First-principles data

Within r2SCAN+rVV10, monoclinic NbS2Cl2 (space group C2/m) is found to have a constant-volume heat capacity at 50 K of 21.5 J/(mol K), a constant-volume heat capacity at 100 K of 57.0 J/(mol K), a constant-volume heat capacity at 200 K of 95.5 J/(mol K), a constant-volume heat capacity at 298 K of 109.0 J/(mol K), a constant-volume heat capacity at 600 K of 120.5 J/(mol K) and a constant-volume heat capacity at 1000 K of 123.0 J/(mol K).